[derived from our DFT code (r2SCAN) and from the RPA on formation and cohesion (on r2SCAN's orbitals)] Ti3O2 in R-3c: formation energy difference (RPA − DFT) = 0.079 eV atom⁻¹
[derived from VASP (r2SCAN) and from the RPA on formation and cohesion (on r2SCAN's orbitals)] ruthenium arsenide (RuAs) in Pnma: formation energy difference (RPA − DFT) = 0.00 eV atom⁻¹